First-principles data

According to r²SCAN, Ir2Co3 (Immm) (remark: another spin order may be lower) has a net moment per formula unit of 6.20 μB.
According to r²SCAN+U+rVV10, FeYAsO6 (Pna21) has a net moment per formula unit of 0.00 μB.